First-principles data

Calculations on zirconium tritelluride (ZrTe3) in P21/m with r2SCAN+D4 yield a net moment m per formula unit of 0.00 μB. Calculations on ZrCo3Ge3 in Cmcm with r2SCAN meta-GGA yield a magnetic moment per formula unit of 2.86 μB. Calculations on zinc sulfate (ZnSO4) in P3121 with DFT (PBE) yield a total magnetic moment of 0.00 μB/formula unit. With r2SCAN+rVV10, we obtain for Hg3ZnS4 in I-42m a net moment per formula unit of 0.00 μB. With r2SCAN meta-GGA, we obtain for Mn6CoB6 in Cmmm (remark: the magnetic order is undecided) a net magnetic moment of 15.39 μB/formula unit. Calculations on double perovskite Sr2CrTaO6 with r2SCAN meta-GGA yield a total magnetic moment per formula unit of 0.00 μB. Calculations on ZrOsSi in Pnma with r2SCAN meta-GGA yield a magnetic moment of 0.00 μB/formula unit. Calculations on AuCu3-type PuAl3 with r2SCAN+SOC (remark: not the ground state; doubtful) yield a total spin moment of 5.06 μB per formula unit. Calculations on La2RuAlO6 in I4/m with DFT (PBE) (remark: another spin order may be lower) yield a total magnetic moment per formula unit of 0.99 μB. With r2SCANh, we obtain for bismuth indate (BiInO3) in Pna21 a total magnetic moment per formula unit of 0.00 μB. With r2SCAN meta-GGA, we obtain for Ru3Al2Ge in P-3m1 a total magnetic moment per formula unit of 0.00 μB. Calculations on Sr7Cu6Ti6O17S6 in Immm with r2SCAN+U yield a total spin moment of 0.00 μB/formula unit. With r2SCAN meta-GGA, we obtain for Y3Ge in Cmcm a net moment per formula unit of 0.00 μB. With DFT (PBEsol), we obtain for Mn2HgS3 in P3m1 (remark: other calculations of this phase find no net moment) a total magnetic moment per formula unit of 9.80 μB. Calculations on chromium sulfide chloride (CrSCl) in P3m1 with DFT-LDA yield a magnetic moment per formula unit of 3.0 μB. With WC, we obtain for FePt2Li in P4/mmm (remark: not the ground state) a magnetic moment per formula unit of 3.81 μB. Calculations on L21 Fe2TiAl with r2SCAN meta-GGA yield a total magnetic moment of 0.98 μB per formula unit. Calculations on VCo2Ni in R-3m with DFT (PBEsol) yield a magnetic moment per formula unit of 0.60 μB. Calculations on NaLaCu2O4 in I4/mmm with r2SCAN+U yield a total magnetic moment per formula unit of 0.00 μB. Calculations on β-FeMoO4 in C2/m with r2SCAN+U+rVV10 yield a net moment per formula unit of 0.00 μB. With r2SCAN+rVV10, we obtain for antimony oxysulfide (Sb2OS2) in Pnma a total magnetic moment of 0.00 μB per formula unit. Calculations on Ba2NbMoO6 in I41/amd with r2SCAN meta-GGA yield a total spin moment per formula unit of 0.00 μB. With r2SCAN+rVV10, we obtain for MnRhBi2 in P-3m1 (remark: the magnetic order is undecided) a total magnetic moment of 0.00 μB/formula unit. With r2SCAN meta-GGA, we obtain for NaCu4Cd2Ga5 in P4/mbm a total magnetic moment of 0.00 μB per formula unit.